Simulation summary

PET-OMat-S (machine-learned potential) gives cadmium cyanamide (CdCN2) (R-3m, no. 166) a conventional cell volume (hexagonal axes) of 164.8 Å³, a number of formula units Z of 3 and a volume per atom of 13.73 Å³.